We ran HSE06 hybrid DFT on La-site Ni in a-O₀.₆La₀.₄ (mean over sites) (remark: this method failed its lab check; a learned potential made the glass; only 2 of 5 sites gave a value) and found that its U_eff (q = 0) is 0.73 eV.